BaCo₂Ge₂ (I4/mmm, #139) by r2SCAN with spin–orbit coupling → Co orbital moment for magnetization along [110] 0.073 Bohr magnetons, Co orbital moment for magnetization along [1 1̄ 0] 0.069 Bohr magnetons
B2 VRu (Pm-3m) by r2SCAN with spin–orbit coupling → V orbital magnetic moment (spin quantization axis along a) -0.005 Bohr magnetons, Ru orbital magnetic moment (spin quantization axis along a) 0.013 Bohr magnetons
Ni₄Pd₅ (Immm, #71) by r2SCAN with spin–orbit coupling → nickel orbital moment m_orb for S ∥ c 0.071 Bohr magnetons, m_orb(Ni) for M ∥ b 0.067 Bohr magnetons